Calculated properties

Within r2SCAN, orthorhombic BaRh2Zn5 [Immm] is found to have a hyperbolic window width of 0.00 eV and an average interband ε₂ between 800 and 2500 nm of 33.
Within r2SCAN, MgCuIn [P-62m] is found to have a hyperbolic window width of 0.00 eV and an average interband ε₂ between 800 and 2500 nm of 56.
Ca2Ag5Al5 [Amm2] was studied in r2SCAN, where its hyperbolic window width equals 0.00 eV and its average interband ε₂ between 800 and 2500 nm equals 39.
Within r2SCAN, tetragonal La2Au2Zn [P4/mbm] is found to have a hyperbolic window width of 0.00 eV and an average interband ε₂ between 800 and 2500 nm of 41.
Within r2SCAN, tetragonal NiZnSi [P4/nmm] is found to have a hyperbolic window width of 0.00 eV and an average interband ε₂ between 800 and 2500 nm of 24.
Within r2SCAN, rhombohedral HfSnS2 [R-3m] is found to have a hyperbolic window width of 0.14 eV and an average interband ε₂ between 800 and 2500 nm of 12.
Mg8Pt [I4/mmm] was studied in r2SCAN, where its hyperbolic window width equals 0.00 eV and its average interband ε₂ between 800 and 2500 nm equals 54.
tetragonal Mg4Ir2Au [I4/mmm] was studied in r2SCAN, where its hyperbolic window width equals 0.72 eV and its average interband ε₂ between 800 and 2500 nm equals 21.
Within r2SCAN, rhombohedral Ca7In10 [R-3m] is found to have a hyperbolic window width of 0.00 eV and an average interband ε₂ between 800 and 2500 nm of 43.
hexagonal Hf6ZnSe2 [P-62m] was studied in r2SCAN, where its hyperbolic window width equals 0.00 eV and its average interband ε₂ between 800 and 2500 nm equals 39.
La2MgRh2 [P4/mbm] was studied in r2SCAN, where its hyperbolic window width equals 0.00 eV and its average interband ε₂ between 800 and 2500 nm equals 40.
rhombohedral LaHfZn17 [R3m] was studied in r2SCAN, where its hyperbolic window width equals 0.00 eV and its average interband ε₂ between 800 and 2500 nm equals 48.
Mg14CuSb [P-6m2] was studied in r2SCAN, where its hyperbolic window width equals 0.00 eV and its average interband ε₂ between 800 and 2500 nm equals 81.
Within r²SCAN+rVV10, tetragonal Ba2IrAuN [P4/mmm] is found to have a hyperbolic window width of 0.17 eV and an average interband ε₂ between 800 and 2500 nm of 9.3.